Simulation summary

Calculations on a dilute Cu solute in HfTa2C3 (Cmcm) with r²SCAN yield a heat of solution of Cu of 2.95 eV, a heat of solution of Cu at saturation of 2.95 eV, a change of volume by one atom of Cu of 0.5 Å³ and an excess of the heat at saturation over that from the element of 0.00 eV.